Simulation summary

compound; symmetry; case; theory; result
lanthanum molybdenum nitride (LaMoN3); #161; (11-20) face, outermost layer a half-occupied layer of N, subsurface a half-occupied layer of N and N; r2SCAN; surface relaxation Δz of the outer N atoms (relative to the slab center, outward positive) -0.47 angstrom
wurtzite-derived Mg2SbN3; -; -; r2SCAN; "elastic constant C11 221 GPa; elastic constant C12 91.0 GPa; elastic constant C13 82.4 GPa; elastic constant C22 212 GPa; elastic constant C23 77.3 GPa; elastic constant C33 196 GPa"